According to r²SCAN+U, BaLaMnF7 (P-1) has a cell volume V of 596.0 Å³ and a number of formula units Z of 4. According to PET-OMat-S (machine-learned potential), Ni3Co2Fe3Mn2 (P4/mmm, no. 123) has a unit cell volume (Z = 1) of 109.5 Å³. At the PET-OMat-S (machine-learned potential) level, RuGe (Pm-3m, no. 221) shows a unit cell volume of 27.97 Å³ and a number of atoms in the cell of 2. According to DFT (LDA), Sn2ZrSe4Te2 (P3m1, no. 156) has a cell volume of 236.2 Å³ and a number of atoms in the cell of 9. At the DFT-r2SCAN level, MoY2O5 (I4/m, no. 87) shows a unit cell volume of 422.1 Å³ and a number of formula units Z of 4. At the DFT-r2SCAN level, W2TaSi6 (C222, no. 21) shows a volume of the unit cell of 246.1 Å³ and a number of formula units Z of 2. According to PET-MAD-S 1.6 (machine-learned potential), Ca2W2N5 (C2/m) has a unit-cell volume of 265.1 Å³ and a number of atoms in the cell of 18. At the r²SCAN+rVV10 level, C12H9Br2NO2S (P-1, no. 2) shows a cell volume of 625.3 Å³ and a number of atoms in the cell of 54. According to MACE-MPA-0 (machine-learned potential), AlFeLa2O6 (R-3, no. 148) has a cell volume V (hexagonal axes, 30 atoms) of 355.6 Å³. At the PBE+D3(BJ) level, WTe2 (Pmn21) shows a cell volume (12 atoms) of 294.1 Å³ and a volume per atom of 24.51 Å³. According to PBE+D3(BJ), In2SeS (P-6m2, no. 187) has a volume of the unit cell of 223.4 Å³, a number of atoms in the cell of 8 and a volume per atom of 27.92 Å³. At the DFT-r2SCAN level, Li10Co2O7 (I-4m2) shows a unit cell volume of 331.0 Å³, a number of atoms in the cell of 38 and a volume per atom of 8.710 Å³. At the r²SCAN+D4 level, PH3Cl3I (P1, no. 1) shows a unit cell volume (Z = 1) of 168.2 Å³. At the SCAN level, Be2Cu (Fd-3m) shows a volume of the conventional unit cell of 211.3 Å³ and a number of formula units Z of 8. At the LAK level, rocksalt SrS (Fm-3m, no. 225) shows a unit cell volume of 224.7 Å³ and a number of formula units Z of 4. At the PET-OMat-S (machine-learned potential) level, Pt6MoTi (P4/mmm, no. 123) shows a unit-cell volume of 124.0 Å³ and a number of atoms in the cell of 8. According to DFT-PBE, Sn2CuCo (P-3m1, no. 164) has a volume of the unit cell of 74.24 Å³ and a number of atoms in the cell of 4. According to DFT-PBEsol, V2Ti2C3 (C2/m, no. 12) has a cell volume V of 147.7 Å³, a number of atoms in the cell of 14 and a volume per atom of 10.55 Å³. According to DFT (LDA), PbMgSSe (R3m, no. 160) has a unit-cell volume (hexagonal axes, 12 atoms) of 266.3 Å³ and a volume per atom of 22.19 Å³. According to rev-vdW-DF2, SnMo3Se3Te5 (P3m1) has a volume of the conventional unit cell of 295.3 Å³ and a number of atoms in the cell of 12. At the DFT-r2SCAN level, Zn2CdHgMg2As4 (I4_1cd, no. 110) shows a unit cell volume of 3720 Å³ and a number of formula units Z of 16. According to r²SCAN+rVV10, Ba2MgTeS2 (Pnma) has a conventional cell volume of 732.2 Å³ and a number of formula units Z of 4. At the SevenNet-0 (machine-learned potential) level, Si2GeO6 (Cm, no. 8) shows a unit-cell volume of 162.8 Å³ and a number of atoms in the cell of 18. According to r²SCAN+rVV10, In4PS3 (I4/mmm, no. 139) has a conventional cell volume of 342.2 Å³ and a number of formula units Z of 2.